DFT results

[r²SCAN+rVV10] ZrCl (#166): quadrupole coupling size (Cl) = 1.27 MHz, highest NQR line (Cl) = 0.637 MHz
[EAM (force field)] Fe3Pt2 (P-3m1): volume = 13.7 Å³ per atom
[r²SCAN+SOC] Na2SrP4O12 (P4/nbm), holes: Seebeck coefficient at 300 K (doping 1e+18 per cm³) = 589 μV/K, Seebeck coefficient at 300 K (doping 1e+19 per cm³) = 391 μV/K, Seebeck coefficient at 300 K (doping 1e+20 per cm³) = 201 μV/K, Seebeck coefficient at 300 K (doping 1e+21 per cm³) = 53 μV/K
[HSE06] SnGe4Si3 (#215): calculated band gap = 0.79 eV